Simulation summary

| Compound | Space group | Functional | Result | experimental value |
|---|---|---|---|---|
| LaCd2SbO6 | Pc | r2SCAN | density ρ 7.21 g/cm3; decomposition energy ΔEd (compound minus competing phases) 33 meV per atom; cohesive energy 4.62 eV per atom | - |
| calcium peroxide | I41/acd | r2SCAN | density ρ 3.16 g/cm3; decomposition energy ΔEd (compound minus competing phases) 61 meV per atom; cohesive energy 4.69 eV per atom | CaO2 (I4/mmm): density 3.23 g/cm³ |
| NaGe2N3 | Cmc21 | r2SCAN | density ρ 4.78 g/cm3; cohesive energy 4.21 eV per atom | - |
| RaBaNH | R-3m | r²SCAN+rVV10 | density ρ 6.39 g/cm3; decomposition energy ΔEd (compound minus competing phases) 21 meV per atom; cohesive energy 3.38 eV per atom | - |
| molybdenum tribromide | P63/mcm | r²SCAN+rVV10 | density ρ 4.85 g/cm3; cohesive energy 3.38 eV per atom | density 4.89 g/cm³ (hexagonal, 298 K) |
| NaCdP | P4/nmm | r2SCAN | density ρ 4.17 g/cm3; decomposition energy ΔEd (compound minus competing phases) 40 meV per atom; cohesive energy 2.26 eV per atom | - |
| InGeTe3 | R-3 | r²SCAN+rVV10 | density ρ 5.95 g/cm3; decomposition energy ΔEd (compound minus competing phases) -39 meV per atom; cohesive energy 3.11 eV per atom | - |
| LuCoAl2 | Cmcm | r2SCAN | density ρ 7.16 g/cm3; decomposition energy ΔEd (compound minus competing phases) 10 meV per atom; cohesive energy 4.56 eV per atom; Fermi-level density of states 0.67 per eV per atom | - |